According to r2SCAN+rVV10, Pb–O–Bi–Al–Si glass (6.8 at.% Pb, 63.3 at.% O, 3.5 at.% Bi, 3.3 at.% Al and 23.2 at.% Si) (remark: a learned potential made the glass; this method failed its lab check; its conductivities tend to be low) has a Allen-Feldman thermal conductivity (600 K) of 0.740 W/(m K).